Calculated properties

With r2SCAN, we obtain for La5B4N9 (Pbcm, no. 57) a volume of the unit cell (Z = 4) of 954.0 Å³ and a volume per atom of 13.25 Å³.
Calculations on BaSbS2F (P21/c, no. 14) with r2SCAN+D3(BJ) yield a unit cell volume of 508.7 Å³, a number of formula units Z of 4 and a volume per atom of 25.43 Å³.
Calculations on GaInAl2O6 (P-3m1, no. 164) with LDA yield a volume of the unit cell of 99.71 Å³ and a number of formula units Z of 1.
Calculations on BaNiF4 (Cmc21, no. 36) with PBEsol yield a unit cell volume of 345.6 Å³, a number of formula units Z of 4 and a volume per atom of 14.40 Å³.
Calculations on MnFe2Co2 (Cmcm, no. 63) with PBE yield a unit cell volume (20 atoms) of 215.6 Å³.
With r2SCAN, we obtain for Sc4PtTe (P21/m) a conventional cell volume (Z = 2) of 263.2 Å³.
Calculations on Pb2CeFeO6 (R3, no. 146) with r2SCAN+U yield a unit-cell volume (hexagonal axes, Z = 3) of 430.2 Å³.
Calculations on Ra3Sc4O9 (R-3m) with r2SCAN yield a volume of the unit cell (hexagonal axes, Z = 3) of 712.8 Å³ and a volume per atom of 14.85 Å³.
With PBE, we obtain for SrHfCO (R3m, no. 160) a unit cell volume (hexagonal axes) of 183.0 Å³ and a number of atoms in the cell of 12.
With HSE06, we obtain for AlB3P2As2 (P3m1) a unit cell volume of 116.3 Å³ and a number of formula units Z of 1.
Calculations on TiHf2S5Se (Cm) with PET-OMat-S+D3(BJ) (machine-learned potential) yield a unit-cell volume (18 atoms) of 377.0 Å³.
Calculations on RuPt5Pd4 (P4/mmm) with r2SCAN yield a unit cell volume (10 atoms) of 149.2 Å³.
With PET-OMat-S (machine-learned potential), we obtain for Rh6CuNiAl4 (I4/mmm, no. 139) a unit cell volume (24 atoms) of 319.8 Å³.
Calculations on Hf3Zr2VN6 (P3m1, no. 156) with r2SCAN+D3(BJ) yield a unit cell volume (Z = 1) of 134.1 Å³.
Calculations on W2CoNiSi2 (R-3m, no. 166) with MACE-MPA-0 (machine-learned potential) yield a conventional cell volume (hexagonal axes) of 264.7 Å³ and a number of formula units Z of 3.
Calculations on Ir2PtNiSi4 (Pm, no. 6) with PET-OMAD-S (machine-learned potential) yield a volume of the conventional unit cell of 110.9 Å³, a number of atoms in the cell of 8 and a volume per atom of 13.86 Å³.